Computed values

When orthorhombic W<sub>5</sub>NbTa<sub>2</sub> in Cmmm, No. 65 is calculated with PBEsol, the longitudinal wave velocity of the polycrystalline aggregate is 4.966 km s⁻¹, the polycrystalline transverse sound velocity is 2.579 km s⁻¹ and the elastic Debye temperature θ<sub>D</sub> is 339.2 K.
We ran HSE06 on triclinic NbCuO<sub>3</sub>Cl in P-1, No. 2 and found that its calculated smallest direct gap is 3.22 eV.
When glassy Ag<sub>21</sub>As<sub>34</sub>Se<sub>23</sub>S<sub>22</sub> (at.%) is calculated with r2SCAN+rVV10 (remark: a learned potential made the glass; this method failed its lab check; its conductivities tend to be low), the k<sub>AF</sub> (T = 100 K) is 0.176 W/m-K, the k<sub>AF</sub> (T = 150 K) is 0.188 W/m-K, the k<sub>AF</sub> (T = 200 K) is 0.194 W/m-K, the k<sub>AF</sub> (T = 250 K) is 0.196 W/m-K, the k<sub>AF</sub> (T = 400 K) is 0.199 W/m-K and the k<sub>AF</sub> (T = 500 K) is 0.200 W/m-K.
We ran PBEsol on hexagonal vanadium monoselenide in P6<sub>3</sub>/mmc, No. 194 (-1% uniaxial strain along [0001]) (remark: not the ground state) and found that its lowest optical phonon frequency at Γ (imaginary shown as negative) is 143.9 1/cm.
We ran r²SCAN on monoclinic RbCO<sub>3</sub> in C2/c, No. 15 and found that its EFG tensor eigenvalue V<sub>zz</sub> for C is -2.93 ×10²¹ V/m² and its C quadrupolar asymmetry parameter η<sub>Q</sub> is 0.54.
We ran r²SCAN on Mg5NiCu4 in P4/mmm and found that its B<sub>0</sub> is 80 GPa.
When triclinic C<sub>12</sub>H<sub>12</sub>CdI<sub>2</sub>N<sub>6</sub> in P-1, No. 2 is calculated with r2SCAN+rVV10, the centre-to-centre layer separation in the crystal is 7.80 angstrom and the closest atomic contact between neighboring layers is 2.46 angstrom.
When trigonal ordered ZnS<sub>0.8</sub>Te<sub>0.2</sub> in P3m1, No. 156 (-1% uniaxial strain along [1-100]) is calculated with HSE06, the calculated band gap is 1.03 eV.
When rhombohedral Fe<sub>8</sub>NbTi<sub>3</sub> in R3m, No. 160 is calculated with r²SCAN, the Nb magnetic moment is -0.68 μ_B.
We ran r2SCAN+U on monoclinic Sn<sub>2</sub>Cr<sub>3</sub>Mn<sub>3</sub>O<sub>16</sub> in Cm, No. 8 and found that its C11 is 278 GPa, its C12 is 95.6 GPa, its C13 is 85.4 GPa, its C22 is 279 GPa, its C23 is 87.0 GPa and its C33 is 202 GPa.
When tetragonal ZnSrPH in P4/nmm, No. 129 is calculated with r²SCAN, the avg. Bader charge (Sr) is 1.49 e, the avg. Bader charge (Zn) is 0.59 e, the avg. Bader charge (P) is -1.33 e and the avg. Bader charge (H) is -0.74 e.
When tetragonal Ga<sub>2</sub>AuCuS<sub>4</sub> in I-4, No. 82 is calculated with r2SCAN + SOC (remark: The undoped crystal's own electrons and holes change the coefficient by 10 μV/K or more up to 10¹⁹ per cm³ at 900 K, and the second set's often at heavier doping and lower temperature too. Those values hang on the gap, and on giving electrons and holes the same relaxation time. r2SCAN usually makes a gap too narrow. HSE06 gives these bands a gap of 1.59 eV), the undoped electrical conductivity over relaxation time along the a axis at 600 K is 0.0027 ×10¹⁸ per Ω m s, the undoped electrical conductivity over relaxation time along the a axis at 900 K is 0.066 ×10¹⁸ per Ω m s, the intrinsic c-axis conductivity per unit relaxation time (σ<sub>c</sub>/τ) at T = 600 K is 0.0029 ×10¹⁸ per Ω m s and the intrinsic c-axis conductivity per unit relaxation time (σ<sub>c</sub>/τ) at T = 900 K is 0.070 ×10¹⁸ per Ω m s.
We ran r2SCAN shifted to the HSE06 gap on tetragonal WMnZn<sub>2</sub>N<sub>4</sub> in I-42m, No. 121 and found that its ordinary refractive index at 589 nm is 2.77 and its c-axis refractive index at 589 nm is 2.66.
We ran r2SCAN+U on Ba3Sn2VO9 in C2/m and found that its calculated smallest direct gap is 1.28 eV and its bandgap calculated with spin–orbit coupling (SOC) is 1.26 eV.
We ran r2SCAN+rVV10 on BaCuAsSe₃ in P2₁/m, monoclinic and found that its volume per atom is 24.8 Å³/atom.
We ran r²SCAN on monoclinic Np<sub>3</sub>Li<sub>2</sub>NaS<sub>6</sub> in C2/m, No. 12 and found that its calculated band gap is 0.23 eV.
We ran r²SCAN on monoclinic ordered Hf<sub>0.5</sub>Zr<sub>0.5</sub>IrSb in Pm, No. 6 and found that its C44 is 81.2 GPa, its C55 is 81.1 GPa, its C66 is 72.4 GPa, its C15 is 0.0 GPa, its C25 is 0.0 GPa and its C35 is 0.0 GPa.
When a (1 0 -1)-oriented surface of monoclinic NaH<sub>4</sub>PO<sub>8</sub>S in P2<sub>1</sub>, No. 4 (outermost layer NaHO, subsurface O, from the bulk band edges) is calculated with HSE06, the VBM depth below vacuum is 8.69 eV.
When cubic tellurium dioxide in Ia-3, No. 206 is calculated with r2SCAN+rVV10, the formation energy per atom is -1.05 eV per atom. In experiments on TeO2 (P41212), the formation enthalpy is -77.1 kcal/mol (298 K).
When trigonal SrSbAsO<sub>6</sub> in P312, No. 149 is calculated with r²SCAN, the band-gap shift per unit pressure is 54.7 meV/GPa, the calculated hydrostatic deformation potential of the gap (dE_g/dlnV) is -5.59 eV, the calculated derivative of the smallest direct gap with respect to ln V is -5.85 eV and the B is 102 GPa.
When tetragonal tetrapalladium sulfide in P-42<sub>1</sub>c, No. 114 (+1% uniaxial strain along [110]) is calculated with SevenNet-l3i5 (machine-learned potential), the lowest optical phonon frequency at Γ (imaginary shown as negative) is 44.26 1/cm.
We ran r2SCAN+rVV10 on tetragonal CuAg<sub>2</sub>Br<sub>4</sub> in I-42m, No. 121 and found that its basal-plane hole effective mass is 1.1 m_e and its hole mass parallel to the c-axis is 1.2 m_e.
We ran r2SCAN+U on Nb3V(PO4)6 in P1 and found that its Curie transition temperature is 0.17 K, its magnetic transition temperature from mean-field theory (MFT) is 0.23 K, its Curie–Weiss temperature is 0.23 K and its magnon bandwidth W is 0.092 meV.
When orthorhombic PuK<sub>3</sub>O<sub>4</sub> in Cmmm, No. 65 is calculated with r2SCAN+U, the hull distance is 0.0 meV atom⁻¹ and the mass density is 5.01 g/cm3.